DFT results

At the LDA level, GePb3C6 (space group R3m) shows a unit-cell volume (hexagonal axes) of 408.8 Å³, a number of atoms in the cell of 30 and a volume per atom of 13.63 Å³.

According to r2SCAN+U, distrontium cuprate (space group Immm) has a conventional cell volume of 174.0 Å³ and a number of formula units Z of 2.